With PET-OMat-S (machine-learned potential), we obtain for LuMn2Si2 (space group I4/mmm) a V/N of 15 Å³/atom.
With r2SCAN meta-GGA, we obtain for RuSbTe (space group Pmn21) an absorptive part ε_2 of the interband dielectric function averaged from 800 to 2500 nm of 6.7.
Calculations on CaLaRh2In4 (space group Amm2) with r2SCAN meta-GGA yield a V_zz at the Ca nucleus of -3.14 ×10²¹ V/m², an EFG asymmetry parameter η at the Ca site of 0.92, an absolute value of eQV_zz/h at the calcium nucleus of 3.09 MHz, a highest Ca NQR frequency of 0.602 MHz, a V_zz at the La nucleus of 5.88 ×10²¹ V/m² and an EFG asymmetry parameter η at the La site of 0.76.
With r2SCAN meta-GGA, we obtain for MgNb4Pt5 (space group P4/mmm) a 4d-projected local density of states at the Fermi level per eV per niobium atom of 0.59 and a 5d-projected local density of states at the Fermi level per eV per platinum atom of 0.23.
With r2SCAN meta-GGA, we obtain for Ce2Fe17C3 (space group R-3m) a V_zz at the C nucleus of 0.21 ×10²¹ V/m² and an EFG asymmetry parameter η at the C site of 0.27.
With HSE06 hybrid DFT, we obtain for a vacant Zn site in HgZnSe2 (space group Pna21) a (+2/0) thermodynamic transition level above the valence band edge of 0.29 eV, a (+2/0) thermodynamic transition level below the conduction band edge of 0.78 eV, a (0/-2) thermodynamic transition level above the valence band edge of 0.62 eV and a (0/-2) thermodynamic transition level below the conduction band edge of 0.45 eV.
Calculations on Sr5PbS6 (space group C2/m) with r²SCAN+rVV10 yield a V/N of 27 Å³/atom.
Calculations on AgCuGa2Te2S2 (space group C2) with r²SCAN+rVV10 yield a mass per unit volume of 5.49 g/cm³, a signed distance to the hull of all other phases (positive above) of 77 meV/atom and a cohesive energy E_c of 3.50 eV atom⁻¹.
With r2SCAN meta-GGA, we obtain for FeAu2 (space group C2/m) an E_form of 0.1 eV atom⁻¹.
Calculations on AlB2-type HfB2 (space group P6/mmm) with HSE06+SOC yield a relaxation-time-normalized electrical conductivity of the undoped crystal at 300 K of 500 ×10¹⁸ per Ω m s, a relaxation-time-normalized electrical conductivity of the undoped crystal at 600 K of 490 ×10¹⁸ per Ω m s and a relaxation-time-normalized electrical conductivity of the undoped crystal at 900 K of 490 ×10¹⁸ per Ω m s.
With HSE06+SOC, we obtain for p-type transport in BaPtGe (space group P213) a thermoelectric power at 900 K and a carrier density of 1e+18 cm⁻³ of 17 μV/K, a thermoelectric power at 900 K and a carrier density of 1e+19 cm⁻³ of 17 μV/K, a thermoelectric power at 900 K and a carrier density of 1e+20 cm⁻³ of 17 μV/K and a thermoelectric power at 900 K and a carrier density of 1e+21 cm⁻³ of 18 μV/K.
Calculations on Ir3Ge7 (space group Im-3m) with HSE06+SOC yield a relaxation-time-normalized electrical conductivity of the undoped crystal at 300 K of 32 ×10¹⁸ per Ω m s, a relaxation-time-normalized electrical conductivity of the undoped crystal at 600 K of 33 ×10¹⁸ per Ω m s and a relaxation-time-normalized electrical conductivity of the undoped crystal at 900 K of 35 ×10¹⁸ per Ω m s.